When Ag7Se3S in Cm is calculated with r2SCAN meta-GGA, the hull distance is 43 meV atom⁻¹, the E_coh is 2.87 eV atom⁻¹, the N(EF) is 0.38 per eV per atom, the bare linear specific-heat coefficient γb is 9.7 mJ/(mol K²) and the D_calc is 7.01 g/cm³.